{"compound": "intermetallic LaInAl", "space_group": "P-6m2", "method": "DFT-r2SCAN", "DOS at the Fermi level [per eV per atom]": 0.50}
{"compound": "Pb2HfOS3", "space_group": "Immm", "method": "DFT-HSE06", "cell volume per atom [Å^3/atom]": 22.2}
{"compound": "BaCuGa2Si (barium copper gallium silicide)", "space_group": "Imm2", "method": "DFT-r2SCAN", "spectral reflectance R(λ) at 450 nm [%]": 55, "spectral reflectance R(λ) at 550 nm [%]": 55, "spectral reflectance R(λ) at 633 nm [%]": 49, "spectral reflectance R(λ) at 650 nm [%]": 48}
{"compound": "YBiO4 (yttrium bismuth oxide)", "space_group": "P2/c", "method": "DFT-r2SCAN", "effective mass m_n* for electrons 2° away from the a axis [m_e]": 0.31, "electron effective mass at 2° from the normal to the ab plane [m_e]": 0.52, "conduction-band effective mass along b [m_e]": 0.52}
{"compound": "La2Cu3AgGe4", "space_group": "P-4m2", "method": "DFT-r2SCAN", "imaginary part of the interband dielectric function at 3 eV": 13, "imaginary part of the interband dielectric function at 5 eV": 7.2}
{"compound": "La2AgO2 (lanthanum silver oxide)", "space_group": "I4/mmm", "method": "DFT-r2SCAN", "lightness in the CIE L*a*b* color space": 55, "CIE a*": 2, "CIELAB b* (+ yellow, − blue)": -3, "chroma C*": 4}
{"compound": "SrAlSiN3", "space_group": "P21", "system": "holes", "method": "r²SCAN with spin–orbit coupling", "S (300 K, doping 1e+18 cm⁻³) [μV K⁻¹]": 526, "S (300 K, doping 1e+19 cm⁻³) [μV K⁻¹]": 330, "S (300 K, doping 1e+20 cm⁻³) [μV K⁻¹]": 147, "S (300 K, doping 1e+21 cm⁻³) [μV K⁻¹]": 47}
{"compound": "intermetallic Mg2Pt3Sn2", "space_group": "R3m", "method": "DFT-r2SCAN", "enthalpy of formation [eV atom⁻¹]": -0.70}
{"compound": "3C-SiC", "space_group": "F-43m", "system": "(110) surface", "method": "DFT-r2SCAN", "valence band maximum below the vacuum level [eV]": 5.66, "measured": "SiC (cubic, F-43m): surface ionisation energy = 7 eV (photoemission threshold)"}
{"compound": "Ag2CdGeS4", "space_group": "I-4", "method": "HSE06 with spin-orbit coupling where it matters, averaged at 300 K, over all directions", "average hole effective mass (HSE06) [m_e]": 1.26}
{"compound": "amorphous La0.6Al0.4O1.5/Ge", "method": "DFT-r2SCAN", "remark": "a learned potential made the glass; this method failed its lab check", "insulator mass density ρ [g cm⁻³]": 5.110, "optical dielectric constant of the insulator": 3.589}
{"compound": "intermetallic Ba2PdZn3Sn4", "space_group": "P-4m2", "method": "DFT-r2SCAN", "modulus of the palladium nuclear quadrupole coupling e²Qq/h [MHz]": 5.47, "Pd NQR frequency ν_NQR (highest line) [MHz]": 1.64}